## orthorhombic ErRh₃Si₂ (110) in Imma, no. 74, terminated by a half-occupied layer of Si, with Rh beneath
r2SCAN meta-GGA results
work function: 4.7 eV

## cubic YNi₂ (311) in Fd-3m, no. 227, Ni-terminated, with Y beneath
r2SCAN meta-GGA results
work function: 3.6 eV

## rhombohedral LaHf₃N₄ (01-15) in R-3m, no. 166
r2SCAN meta-GGA results
work function: 2.4 eV

## trigonal Nb₂Ru (10-10) in P-3m1, no. 164, t_film = 3.9 Å
DFT-LDA results
work function: 4.2 eV

## rhombohedral BaMgPdAl (11-20) in R3m, no. 160, t_film = 6.7 Å
r2SCAN+SOC results
work function: 3.0 eV

## AgCuAl3 in I4mm, (110) surface, 11.9 Å film
rev-vdW-DF2 results
work function: 4.6 eV

## orthorhombic Ta₈MoGa₂Ge (010) in Cccm, no. 66
r2SCAN meta-GGA results
work function: 4.4 eV

## orthorhombic Ni₅Zn (111) in Cmmm, no. 65
r2SCAN meta-GGA results
work function: 4.4 eV

## NbMo4 in R-3m, (0001) surface
r2SCAN meta-GGA results
work function: 4.0 eV

## tetragonal MnCo₅Ga₄ (110) in P4/mmm, no. 123
r2SCAN meta-GGA results
work function: 4.8 eV

## tetragonal Ru₂GeSn (110) in P4/mmm, no. 123, t_film = 8.7 Å
rVV10 results
work function: 4.8 eV

## rhombohedral DyAu₃Al₇ (10-11) in R-3c, no. 167, Al-terminated, with AuAl beneath
r2SCAN meta-GGA results
work function: 4.2 eV

## MgCu3 in R-3m, (0001) surface
r2SCAN meta-GGA results
work function: 3.6 eV

## Ta2GaC in R3m, (01-12) surface, ending in Ga over Ta
r2SCAN meta-GGA results
work function: 4.0 eV

## tetragonal Pd₅SbAs (001) in P4/mmm, no. 123, terminated by 2 Pd, with As beneath
r2SCAN meta-GGA results
work function: 5.0 eV

## beta-WB (010) in Cmcm, no. 63
r2SCAN meta-GGA results
work function: 4.6 eV

## trigonal Cr₂Mn (10-10) in P-3m1, no. 164, t_film = 10.2 Å
HISS results
work function: 4.1 eV

## orthorhombic Sc₂Pt₅Zn (100) in Pbam, no. 55, t_film = 11.1 Å
DFT (PBEsol) results
work function: 4.1 eV

## Mg5Zn4Al4 in I4/m, (101) surface, 11.3 Å film
PBEsol+D3(BJ) results
work function: 3.9 eV

## orthorhombic Ni₅Ta₁₁O₃₂ (001) in Cmmm, no. 65
r2SCAN meta-GGA results
work function: 4.0 eV

## orthorhombic Ge₂Te₂S (001) in Cmc2₁, no. 36, TeS-terminated, with Ge beneath
r2SCAN+rVV10 results
work function: 4.8 eV